Simulation summary

Compound; Symmetry; Functional; C_abs/V of a small sphere in water (400–700 nm) [μm²/μm³]; C_abs/V of a small sphere in water (700–1350 nm) [μm²/μm³]
intermetallic Ti₃CoBe₈; #160; DFT (r2SCAN); 12; 3.9
intermetallic Ni₂CuAl; #225; DFT (r2SCAN); 26; 6.1
intermetallic CaY₅Ag₄; #123; DFT (r2SCAN); 37; 6.9
intermetallic CaPdAl; #189; DFT (r2SCAN); 29; 5.3
intermetallic Sr₂RhAg; #123; DFT (r2SCAN); 33; 5.6
intermetallic Au₂CuAl; #119; DFT (r2SCAN); 18; 3.7
intermetallic TiRhIrIn; #119; DFT (r2SCAN); 8.5; 4.6
AgAuSn₂Se₄ (silver gold tin selenide); #42; r2SCAN+rVV10; 12; 5.0
Sr₂CoN (strontium cobalt nitride); #123; r2SCAN+rVV10; 28; 12
intermetallic SmCuPb; #186; DFT (r2SCAN); 13; 2.8
Au₅Ga₂Ge₂ (gold gallium germanide); #12; DFT (r2SCAN); 14; 2.9
Ag3Bi4S8; C2/m; DFT (r2SCAN); 10; 3.8
ZnIn2Ga2; R-3m; DFT (r2SCAN); 2.9; 0.83
BaGa2H2; P-3m1; DFT (r2SCAN); 10; 2.9
La2Rh3AgSb4; P-4m2; DFT (r2SCAN); 17; 8.6
intermetallic Sr₂Pt₃Al₅; #72; DFT (r2SCAN); 25; 5.4
Zr3AgN; Cmcm; DFT (r2SCAN); 18; 5.0
intermetallic Pt₃Au₂; #166; DFT (r2SCAN); 17; 3.1
intermetallic SrIrIn₃; #74; DFT (r2SCAN); 14; 4.8
ZrRuSi; Pnma; DFT (r2SCAN); 11; 4.4
CaPd2Bi3; Pmc21; r2SCAN+rVV10; 17; 4.6
Mg5CuAg6; Immm; DFT (r2SCAN); 16; 1.6
intermetallic Ca₂Mg; #123; DFT (r2SCAN); 48; 4.8
intermetallic Pt₄Cu₃Al; #139; DFT (r2SCAN); 16; 5.2
intermetallic LaZrCu₁₀; #47; DFT (r2SCAN); 22; 4.4
Y3AlC3; Pmma; r2SCAN+rVV10; 20; 9.1
intermetallic YPd₂Sn₂; #139; DFT (r2SCAN); 23; 7.4
intermetallic Hf₂AgIn; #123; DFT (r2SCAN); 19; 5.2
intermetallic La₃Ag₂Al₇; #166; DFT (r2SCAN); 12; 3.8
intermetallic Ta₅W₄Rh; #123; DFT (r2SCAN); 14; 3.7
intermetallic Sc₄Ni₂IrCu; #166; DFT (r2SCAN); 22; 7.6
FePtP (iron platinum phosphide); #129; DFT (r2SCAN); 13; 5.2